DFT results

- ordered MnSe1.5S0.5 (space group Pm): r2SCAN+rVV10 (remark: metallic, and in good metals electrons carry most of the heat) bulk over shear modulus 1.75, longitudinal sound speed 3.51 km/s, transverse sound speed 2.00 km/s, mean sound speed 2.22 km/s, Debye temperature 243 K, minimum lattice thermal conductivity 0.56 W/(m K)
- BaPd2Zn3 (space group Cmcm): r2SCAN (remark: metallic, and in good metals electrons carry most of the heat) bulk over shear modulus 3.14, longitudinal sound speed 3.77 km/s, transverse sound speed 1.78 km/s, mean sound speed 2.01 km/s, Debye temperature 220 K, minimum lattice thermal conductivity 0.56 W/(m K)
- K2OsNCl5 (space group Pnma): r2SCAN bulk over shear modulus 1.82, longitudinal sound speed 2.79 km/s, transverse sound speed 1.57 km/s, mean sound speed 1.75 km/s, Debye temperature 178 K, minimum lattice thermal conductivity 0.39 W/(m K)
- Sr2CaPd6PtB2 (space group R-3m): r2SCAN (remark: metallic, and in good metals electrons carry most of the heat) bulk over shear modulus 2.30, longitudinal sound speed 4.50 km/s, transverse sound speed 2.36 km/s, mean sound speed 2.64 km/s, Debye temperature 304 K, minimum lattice thermal conductivity 0.77 W/(m K)
- MgMoRu2 (space group Fm-3m): r2SCAN (remark: metallic, and in good metals electrons carry most of the heat) bulk over shear modulus 2.09, longitudinal sound speed 6.38 km/s, transverse sound speed 3.44 km/s, mean sound speed 3.84 km/s, Debye temperature 470 K, minimum lattice thermal conductivity 1.2 W/(m K)
- NiIn4 (space group Im-3m): r2SCAN (remark: metallic, and in good metals electrons carry most of the heat) bulk over shear modulus 2.46, longitudinal sound speed 3.70 km/s, transverse sound speed 1.90 km/s, mean sound speed 2.13 km/s, Debye temperature 224 K, minimum lattice thermal conductivity 0.52 W/(m K)
- BaIrSi (space group P4/nmm): r2SCAN+rVV10 (remark: metallic, and in good metals electrons carry most of the heat) bulk over shear modulus 1.51, longitudinal sound speed 3.16 km/s, transverse sound speed 1.87 km/s, mean sound speed 2.07 km/s, Debye temperature 204 K, minimum lattice thermal conductivity 0.42 W/(m K)
- Hf3Pd2In3 (space group P-62m): r2SCAN (remark: metallic, and in good metals electrons carry most of the heat) bulk over shear modulus 2.51, longitudinal sound speed 4.11 km/s, transverse sound speed 2.10 km/s, mean sound speed 2.35 km/s, Debye temperature 258 K, minimum lattice thermal conductivity 0.63 W/(m K)
- MgZn2BeO4 (space group I-42m): r2SCAN bulk over shear modulus 2.57, longitudinal sound speed 7.24 km/s, transverse sound speed 3.67 km/s, mean sound speed 4.11 km/s, Debye temperature 562 K, minimum lattice thermal conductivity 1.7 W/(m K)
- Y4ScSe5 (space group I4/mmm): r2SCAN (remark: metallic, and in good metals electrons carry most of the heat) bulk over shear modulus 2.39, longitudinal sound speed 4.81 km/s, transverse sound speed 2.49 km/s, mean sound speed 2.79 km/s, Debye temperature 291 K, minimum lattice thermal conductivity 0.67 W/(m K)
- Ni7Pt3 (space group C2/m): r2SCAN (remark: metallic, and in good metals electrons carry most of the heat) bulk over shear modulus 2.38, longitudinal sound speed 5.06 km/s, transverse sound speed 2.63 km/s, mean sound speed 2.94 km/s, Debye temperature 381 K, minimum lattice thermal conductivity 1.1 W/(m K)
- Ca3(SeO4)(TeO3)2 (space group P21): r2SCAN bulk over shear modulus 2.54, longitudinal sound speed 4.18 km/s, transverse sound speed 2.12 km/s, mean sound speed 2.38 km/s, Debye temperature 283 K, minimum lattice thermal conductivity 0.75 W/(m K)
- ZnNiPdF6 (space group P-31c): r2SCAN+U bulk over shear modulus 2.94, longitudinal sound speed 5.33 km/s, transverse sound speed 2.58 km/s, mean sound speed 2.90 km/s, Debye temperature 376 K, minimum lattice thermal conductivity 1.1 W/(m K)
- LaMnAl4 (space group Pmma): r2SCAN (remark: metallic, and in good metals electrons carry most of the heat) bulk over shear modulus 1.25, longitudinal sound speed 5.82 km/s, transverse sound speed 3.62 km/s, mean sound speed 3.99 km/s, Debye temperature 446 K, minimum lattice thermal conductivity 1.0 W/(m K)
- YHf3Rh4 (space group R-3m): r2SCAN (remark: metallic, and in good metals electrons carry most of the heat) bulk over shear modulus 2.57, longitudinal sound speed 4.03 km/s, transverse sound speed 2.04 km/s, mean sound speed 2.29 km/s, Debye temperature 257 K, minimum lattice thermal conductivity 0.64 W/(m K)
- HoFeGe2 (space group P21/m): r2SCAN (remark: metallic, and in good metals electrons carry most of the heat) bulk over shear modulus 2.30, longitudinal sound speed 4.23 km/s, transverse sound speed 2.22 km/s, mean sound speed 2.48 km/s, Debye temperature 282 K, minimum lattice thermal conductivity 0.70 W/(m K)
- Mg3HfTi2N6 (space group C2/m): r2SCAN bulk over shear modulus 1.32, longitudinal sound speed 8.49 km/s, transverse sound speed 5.22 km/s, mean sound speed 5.76 km/s, Debye temperature 789 K, minimum lattice thermal conductivity 2.2 W/(m K)
- Cu6MoO8 (space group Pm-3): r2SCAN+U bulk over shear modulus 3.91, longitudinal sound speed 5.99 km/s, transverse sound speed 2.61 km/s, mean sound speed 2.95 km/s, Debye temperature 399 K, minimum lattice thermal conductivity 1.3 W/(m K)
- ZrPS (space group Immm): r2SCAN (remark: metallic, and in good metals electrons carry most of the heat) bulk over shear modulus 1.57, longitudinal sound speed 6.87 km/s, transverse sound speed 4.03 km/s, mean sound speed 4.47 km/s, Debye temperature 506 K, minimum lattice thermal conductivity 1.2 W/(m K)
- Ti2Fe3Ga (space group P63/mmc): r2SCAN (remark: metallic, and in good metals electrons carry most of the heat) bulk over shear modulus 1.66, longitudinal sound speed 6.10 km/s, transverse sound speed 3.52 km/s, mean sound speed 3.91 km/s, Debye temperature 489 K, minimum lattice thermal conductivity 1.3 W/(m K)
- Ba4In2Se2S5 (space group P4/mbm): r2SCAN+rVV10 bulk over shear modulus 2.03, longitudinal sound speed 3.61 km/s, transverse sound speed 1.97 km/s, mean sound speed 2.19 km/s, Debye temperature 214 K, minimum lattice thermal conductivity 0.45 W/(m K)
- AgCuSnTe3 (space group P21/m): r2SCAN+rVV10 (remark: metallic, and in good metals electrons carry most of the heat) bulk over shear modulus 3.56, longitudinal sound speed 2.82 km/s, transverse sound speed 1.27 km/s, mean sound speed 1.44 km/s, Debye temperature 144 K, minimum lattice thermal conductivity 0.34 W/(m K)
- YOsH5 (space group Cmcm): r2SCAN bulk over shear modulus 1.79, longitudinal sound speed 4.58 km/s, transverse sound speed 2.59 km/s, mean sound speed 2.88 km/s, Debye temperature 417 K, minimum lattice thermal conductivity 1.3 W/(m K)
- CoVSe4 (space group Cm): r2SCAN+rVV10 (remark: metallic, and in good metals electrons carry most of the heat) bulk over shear modulus 1.90, longitudinal sound speed 3.61 km/s, transverse sound speed 2.01 km/s, mean sound speed 2.24 km/s, Debye temperature 248 K, minimum lattice thermal conductivity 0.59 W/(m K)